Computed values

Task: estimate the DFT (r2SCAN) result for the 193Ir Mössbauer resonance in IrNb$_{6}$Ti$_{12}$ [#148].
Answer: isomer shift against Ir metal (Ir) 2.00 mm/s

Q: What does DFT (r2SCAN) give for the 193Ir Mössbauer resonance in PtIrHf$_{2}$ [#63]?
A: The isomer shift against Ir metal (Ir) is 2.39 mm/s.

Q: What does DFT (r2SCAN) give for the 193Ir Mössbauer spectrum of Sc3Ir3Ge2B [P-62m]?
A: The isomer shift against Ir metal (Ir) is 0.07 mm/s.

Task: estimate the DFT (r2SCAN) result for the 193Ir Mössbauer resonance in Ga$_{4}$Cu$_{3}$IrSr$_{2}$ [#115].
Answer: isomer shift against Ir metal (Ir) 0.50 mm/s

Q: What does DFT (r2SCAN) give for the 193Ir Mössbauer spectrum of Ni3Ir2Ga3 [Cmmm]?
A: The isomer shift against Ir metal (Ir) is -0.54 mm/s.

Task: estimate the DFT (r2SCAN) result for the 193Ir Mössbauer resonance in IrPdAgF$_{6}$ [#102].
Answer: isomer shift against Ir metal (Ir) -2.98 mm/s

Q: What does r2SCAN+rVV10 give for the 193Ir Mössbauer resonance in IrLa$_{4}$AsS$_{2}$ [#10]?
A: The isomer shift against Ir metal (Ir) is 3.73 mm/s.

Task: estimate the DFT (r2SCAN) result for the 193Ir Mössbauer resonance in IrCo$_{3}$Hf$_{2}$ [#166].
Answer: isomer shift against Ir metal (Ir) 1.48 mm/s

Task: estimate the r2SCAN+rVV10 result for the 193Ir Mössbauer resonance in IrAg$_{2}$LiF$_{8}$ [#10].
Answer: isomer shift against Ir metal (Ir) -1.55 mm/s

Task: estimate the r2SCAN+rVV10 result for the 193Ir Mössbauer resonance in IrTe$_{2}$Br [#160].
Answer: isomer shift against Ir metal (Ir) -0.37 mm/s